Computed values

r2SCAN run on MgIrPd2B (P4/mmm) finished: average Bader volume of Mg = 5.8 Å^3, average Bader volume of Ir = 21.9 Å^3, average Bader volume of Pd = 18.4 Å^3, average Bader volume of B = 5.8 Å^3
r2SCAN run on BaRh4B4 (P4_2/n) finished: average Bader volume of Ba = 21.5 Å^3, average Bader volume of Rh = 15.9 Å^3, average Bader volume of B = 8.4 Å^3
r2SCAN run on Ac2PaPuN6 (P2_1/c) finished: average Bader volume of Ac = 22.0 Å^3, average Bader volume of Pa = 15.8 Å^3, average Bader volume of Pu = 13.7 Å^3, average Bader volume of N = 14.2 Å^3
r2SCAN run on Mg3Ir2CuIn3 (P-62m) finished: average Bader volume of Mg = 5.8 Å^3, average Bader volume of Ir = 29.5 Å^3, average Bader volume of Cu = 17.9 Å^3, average Bader volume of In = 21.6 Å^3
r2SCAN+rVV10 run on C10H10BCl3CuF4N2S2 (P-1) finished: average Bader volume of Cl = 28.7 Å^3, average Bader volume of F = 16.1 Å^3
r2SCAN run on FeCu5 (Amm2) finished: average Bader volume of Fe = 11.3 Å^3, average Bader volume of Cu = 11.7 Å^3
r2SCAN run on ScZr2Zn6 (P6/mmm) finished: average Bader volume of Sc = 11.9 Å^3, average Bader volume of Zr = 15.8 Å^3, average Bader volume of Zn = 18.3 Å^3
r2SCAN run on K2TeF6 (P31c) finished: average Bader volume of K = 19.1 Å^3, average Bader volume of Te = 15.9 Å^3, average Bader volume of F = 15.5 Å^3
r2SCAN run on ordered Zr0.25Ti0.75Sb0.5P0.5 (P3m1) finished: average Bader volume of Zr = 14.5 Å^3, average Bader volume of Ti = 10.6 Å^3, average Bader volume of Sb = 29.5 Å^3, average Bader volume of P = 22.7 Å^3
r2SCAN+rVV10 run on Tl2SrCl4 (P4122) finished: average Bader volume of Tl = 32.1 Å^3, average Bader volume of Sr = 18.8 Å^3, average Bader volume of Cl = 34.6 Å^3
r2SCAN+rVV10 run on C5H9LiO2 (P2_1/c) finished: average Bader volume of Li = 3.0 Å^3, average Bader volume of H = 7.3 Å^3, average Bader volume of C = 8.1 Å^3, average Bader volume of O = 16.7 Å^3
r2SCAN run on VPdPt2 (I4/mmm) finished: average Bader volume of V = 9.3 Å^3, average Bader volume of Pd = 14.6 Å^3, average Bader volume of Pt = 17.2 Å^3
r2SCAN run on SrLa3Ru (Cmmm) finished: average Bader volume of Sr = 31.7 Å^3, average Bader volume of La = 41.2 Å^3, average Bader volume of Ru = 34.7 Å^3
r2SCAN+rVV10 run on In2SiSeS2 (P-1) finished: average Bader volume of In = 28.3 Å^3, average Bader volume of Si = 6.4 Å^3, average Bader volume of Se = 34.2 Å^3, average Bader volume of S = 28.9 Å^3
r2SCAN run on NaLuGeO4 (Pnma) finished: average Bader volume of Na = 8.2 Å^3, average Bader volume of Lu = 12.3 Å^3, average Bader volume of Ge = 7.9 Å^3, average Bader volume of O = 16.2 Å^3
r2SCAN run on cubic TbH3 finished: average Bader volume of Tb = 14.7 Å^3, average Bader volume of H = 6.7 Å^3